First-principles data

Gd-Pd compound GdPd (Cmcm) / r2SCAN+rVV10 / cohesive energy 5.21 eV per atom